{"formula": "In2SbAs", "sg": "P3m1", "xc": "r2SCAN+rVV10", "unit cell volume [Å³]": 125.4, "number of formula units Z": 1}
{"formula": "CaRu2S6", "sg": "P-31m", "xc": "DFT (r2SCAN)", "unit-cell volume [Å³]": 164.5, "number of atoms in the cell": 9, "volume per atom [Å³]": 18.28}
{"formula": "Au1 Li1 Mg1 Ti1", "sg": "F4̄3m", "xc": "TM", "unit-cell volume (16 atoms) [Å³]": 255.6}
{"formula": "Ag3 Ga2 Sr1", "sg": "P6/mmm", "xc": "SCAN", "unit cell volume (Z = 1) [Å³]": 122.8}
{"formula": "Ba2 Cl6 Sr1", "sg": "P6̄2m", "xc": "r2SCAN+D3(BJ)-ATM", "volume of the unit cell [Å³]": 247.7, "number of formula units Z": 1}
{"formula": "ordered Cs₀.₅Na₂Li₀.₅Lu₄YO₉", "sg": "C2/m", "xc": "DFT (r2SCAN)", "volume of the conventional unit cell (68 atoms) [Å³]": 1042}
{"formula": "B2 Ni4 Pd1 Pt1", "sg": "Amm2", "xc": "hybrid DFT (HSE06)", "remark": "doubtful: it relaxed to a cell whose proportions differ from the given one's by over 8%", "unit cell volume [Å³]": 165.6, "number of formula units Z": 2}
{"formula": "Mn1 Nb1 V1", "sg": "Imma", "xc": "MACE-MPA-0 (machine-learned potential)", "unit cell volume (Z = 4) [Å³]": 172.9}
{"formula": "Ni1 Pt3 Rh1", "sg": "Cm", "xc": "MACE-MPA-0 (machine-learned potential)", "unit cell volume [Å³]": 145.6, "number of formula units Z": 2, "volume per atom [Å³]": 14.56}
{"formula": "O8 Rb3 Ta1", "sg": "I4̄2m", "xc": "DFT (LDA)", "conventional cell volume (24 atoms) [Å³]": 366.5, "volume per atom [Å³]": 15.27}
{"formula": "B2 Ir1 La1 Os1", "sg": "C2/c", "xc": "DFT (r2SCAN)", "volume of the conventional unit cell (Z = 4) [Å³]": 307.4}
{"formula": "K2 O7 Pb1 Sn2 Sr1", "sg": "P3", "xc": "vdW-DF3-opt1", "unit-cell volume [Å³]": 260.1, "number of formula units Z": 1}
{"formula": "Br1 Cs2 I1", "sg": "P4/mmm", "xc": "PBE+D4", "conventional cell volume [Å³]": 214.3, "number of formula units Z": 1}
{"formula": "Cd1 Sc2 Se4", "sg": "I4̄", "xc": "DFT-PBEsol", "volume of the unit cell [Å³]": 400.8, "number of formula units Z": 2}
{"formula": "Al2 Cu1", "sg": "P4/mmm", "xc": "DFT-PBEsol", "unit cell volume (Z = 1) [Å³]": 47.58}
{"formula": "Br1 C1 I1 N2 Sr2", "sg": "Cm", "xc": "DFT (r2SCAN)", "unit-cell volume [Å³]": 361.1, "number of atoms in the cell": 14}
{"formula": "KNbO2", "sg": "P63/mmc", "xc": "r2SCAN+rVV10", "conventional cell volume (Z = 2) [Å³]": 100.0, "volume per atom [Å³]": 12.50}
{"formula": "Cu3 La5 O11", "sg": "P4/mmm", "xc": "DFT-PBE", "volume of the unit cell [Å³]": 263.7, "number of formula units Z": 1, "volume per atom [Å³]": 13.88}
{"formula": "B2 AlRu", "sg": "Pm-3m", "xc": "DFT-PBEsol", "volume of the conventional unit cell (2 atoms) [Å³]": 26.37}
{"formula": "UFe4C4", "sg": "I4/m", "xc": "hybrid DFT (HSE06)", "remark": "doubtful", "unit cell volume [Å³]": 189.8, "number of atoms in the cell": 18}
{"formula": "Au3 Sr1", "sg": "Pnma", "xc": "DFT (r2SCAN)", "volume of the conventional unit cell (16 atoms) [Å³]": 367.8}
{"formula": "Co4 Fe1 Ru1", "sg": "Pmmm", "xc": "DFT-PBEsol", "unit cell volume [Å³]": 65.66, "number of atoms in the cell": 6}
{"formula": "Cu1 F12 Fe1 Pt2", "sg": "P1̄", "xc": "DFT-PBEsol", "conventional cell volume [Å³]": 195.7, "number of atoms in the cell": 16}
{"formula": "Co1 O7 Si2 Sr2", "sg": "P4₂/mnm", "xc": "r2SCAN+U", "volume of the conventional unit cell [Å³]": 667.7, "number of atoms in the cell": 48}
{"formula": "YCu4Ag", "sg": "F-43m", "xc": "vdW-DF3-opt1", "unit cell volume (Z = 4) [Å³]": 348.6, "volume per atom [Å³]": 14.53}
{"formula": "In1 La1 S3", "sg": "Cmc2₁", "xc": "PET-OMAD-S+D3(BJ) (machine-learned potential)", "volume of the unit cell [Å³]": 521.5, "number of formula units Z": 4, "volume per atom [Å³]": 26.08}
{"formula": "Ba3 Ni1 O5", "sg": "I4/mcm", "xc": "DFT (r2SCAN)", "cell volume V (Z = 4) [Å³]": 612.7}
{"formula": "Li2MgGeO4", "sg": "Pmn21", "xc": "DFT-PBE", "unit cell volume (Z = 2) [Å³]": 178.4}
{"formula": "Ni1 Pd1 Pt5 Si2", "sg": "I4̄m2", "xc": "DFT-PBEsol", "unit cell volume [Å³]": 280.0, "number of formula units Z": 2}
{"formula": "Si2 Ta1 Zr3", "sg": "Fmm2", "xc": "DFT (r2SCAN)", "unit cell volume (Z = 4) [Å³]": 440.4}
{"formula": "Cs2 Mn1 Sn1 Te4", "sg": "Fddd", "xc": "r2SCAN+rVV10", "cell volume [Å³]": 2625, "number of atoms in the cell": 64, "volume per atom [Å³]": 41.02}
{"formula": "hexagonal Mg₂Ni", "xc": "EAM (force field)", "remark": "doubtful: it relaxed to a cell whose proportions differ from the given one's by over 8%", "cell volume [Å³]": 345.5, "number of formula units Z": 6, "volume per atom [Å³]": 19.20}